monoclinic Sc2CoGe3 (space group Cm) was studied in r2SCAN, where its Co–Ge nearest-neighbor distance equals 2.26 Å and its Sc–Ge nearest-neighbor distance equals 2.75 Å.
Within r2SCAN, trigonal TlGa2F9 (space group P321) is found to have a Ga–F nearest-neighbor distance of 1.89 Å and a Tl–F nearest-neighbor distance of 2.17 Å.
Within r2SCAN, tetragonal Ba2Au4Ge3Bi (space group P-4m2) is found to have an Au–Ge nearest-neighbor distance of 2.56 Å, an Au–Bi nearest-neighbor distance of 2.88 Å and a Ba–Au nearest-neighbor distance of 3.52 Å.
triclinic Li2CdCrCl6 (space group P1) was studied in r2SCAN+U, where its Cr–Cl nearest-neighbor distance equals 2.41 Å, its Li–Cl nearest-neighbor distance equals 2.44 Å and its Cd–Cl nearest-neighbor distance equals 2.52 Å.